First-principles data

At the DFT-r2SCAN level, In8Ga5Sn (space group I-4) shows an energy of cohesion of 2.52 eV atom⁻¹, an electronic density of states at the Fermi level N(EF) of 0.42 per eV per atom, an unrenormalised electronic heat capacity coefficient of 13.9 mJ/(mol K²), a density of 6.77 g/cm^3 and an E_form (SOC) of 0.098 eV atom⁻¹.
In experiments on PtSi (Pnma), the linear thermal expansion coefficient is 14 10⁻⁶/K (298 K). At the DFT-r2SCAN level, PtSi (space group C2/m) shows a lowest Γ-point phonon frequency excluding acoustic modes (imaginary reported as negative) of 87.58 cm^-1, a direction-averaged CLTE at 300 K of 6.427 ×10⁻⁶ K⁻¹, a thermodynamic Grüneisen parameter γth at 300 K of 1.444, a molar heat capacity at constant pressure and 300 K of 45.22 J/(mol K) and a S at 298.15 K of 59.92 J/(mol K).
At the DFT-r2SCAN level, SrMg(SO4)2 (space group R-3) shows a vibrational entropy at 50 K of 16 J/(mol K), a vibrational entropy at 100 K of 59 J/(mol K), a vibrational entropy at 200 K of 143 J/(mol K), a vibrational entropy at 298 K of 212 J/(mol K), a vibrational entropy at 600 K of 372 J/(mol K) and a vibrational entropy at 1000 K of 510 J/(mol K).
According to r2SCAN+rVV10, Ba(OH)I·4H2O (space group P-1) has a heat capacity at 50 K and constant volume of 58 J/(mol K), a heat capacity at 100 K and constant volume of 110 J/(mol K), a heat capacity at 200 K and constant volume of 173 J/(mol K), a heat capacity at 298 K and constant volume of 213 J/(mol K), a heat capacity at 600 K and constant volume of 274 J/(mol K) and a heat capacity at 1000 K and constant volume of 315 J/(mol K).
According to PBEsol+DMFT, Fe2Sn3Pb (space group Fmm2) has an electronic specific-heat coefficient γ of 138.36 mJ/(mol K²).
At the DFT-r2SCAN level, Cu6MgOF11 (space group P1) shows an energy above the convex hull of 111 meV atom⁻¹, an energy of cohesion of 3.86 eV atom⁻¹, an electronic density of states at the Fermi level N(EF) of 0.32 per eV per atom, an unrenormalised electronic heat capacity coefficient of 14.1 mJ/(mol K²) and a density of 4.74 g/cm^3.
According to DFT-r2SCAN, Sc3ZrC2Se2 (space group P3m1) has an energy above the convex hull of 29 meV atom⁻¹, an energy of cohesion of 6.14 eV atom⁻¹, an electronic density of states at the Fermi level N(EF) of 0.31 per eV per atom, an unrenormalised electronic heat capacity coefficient of 5.76 mJ/(mol K²) and a density of 5.17 g/cm^3.
According to r2SCAN+rVV10, harmonic, BiSbS3 (space group Pnma) has a band-edge frequency ratio f_upper/f_lower of the first phononic bandgap calculated with r2SCAN (1 if no gap exists) of 1.04, a vibrational zero-point energy at the r²SCAN level of 30.3 meV atom⁻¹ and an entropy of lattice vibrations at 298 K at the r2SCAN level of 185.0 J/(mol K).